First-principles data

Task: estimate the HSE06 result for orthorhombic ordered K2CuAs0.5Sb0.5 (Amm2).
Answer: volume of the conventional unit cell 494.1 Å³ and number of atoms in the cell 16

Q: What does AM05 give for hexagonal tantalum diboride?
A: The volume of the conventional unit cell (Z = 1) is 27.02 Å³ and the volume per atom is 9.007 Å³.

Task: estimate the LDA result for hexagonal YScCSe (P63mc).
Answer: volume of the conventional unit cell (Z = 2) 137.9 Å³

Task: estimate the PBE result for tetragonal ScIrSi3 (I4mm).
Answer: volume of the conventional unit cell 163.8 Å³, number of formula units Z 2 and volume per atom 16.38 Å³

Q: What does LDA give for monoclinic Sc3SeS (P2/m)?
A: The volume of the conventional unit cell (10 atoms) is 193.8 Å³.

Q: What does r2SCAN give for tetragonal WTiPd4 (P4/mmm)?
A: The volume of the conventional unit cell is 90.44 Å³, the number of atoms in the cell is 6 and the volume per atom is 15.07 Å³.

Q: What does r2SCAN+D3(BJ) give for trigonal SnMo2S5Te (P3m1)?
A: The volume of the conventional unit cell (9 atoms) is 184.2 Å³.

Q: What does r2SCAN give for BeZnSiGeAs4 (C2)?
A: The volume of the conventional unit cell (48 atoms) is 993.2 Å³.

Q: What does r2SCAN give for hexagonal Ca3Mg3In2 (P-62m)?
A: The volume of the conventional unit cell (8 atoms) is 236.5 Å³.

Q: What does PBEsol give for cubic Ca2TiSnO6 (Fm-3m)?
A: The volume of the conventional unit cell is 487.5 Å³ and the number of atoms in the cell is 40.

Task: estimate the HSE06 result for rhombohedral Sn2Zn5S7 (R3m).
Answer: volume of the conventional unit cell (hexagonal axes, 42 atoms) 958.6 Å³

Task: estimate the r2SCAN result for tetragonal Pd2CuSn (P4/mmm).
Answer: volume of the conventional unit cell (4 atoms) 61.40 Å³ and volume per atom 15.35 Å³

Q: What does PET-OMat-S (machine-learned potential) give for cubic Li2NaBi (Fm-3m)?
A: The volume of the conventional unit cell (16 atoms) is 344.8 Å³.

Q: What does r2SCAN+D3(BJ) give for rhombohedral BiAlSe3 (R3m)?
A: The volume of the conventional unit cell (hexagonal axes, 15 atoms) is 372.7 Å³.

Task: estimate the r2SCAN+D3(BJ) result for hexagonal MgGa2SiO6 (P-6m2).
Answer: volume of the conventional unit cell (10 atoms) 98.86 Å³

Task: estimate the r2SCAN+rVV10 result for monoclinic Bi8Se (P21/m).
Answer: volume of the conventional unit cell (Z = 2) 621.4 Å³ and volume per atom 34.52 Å³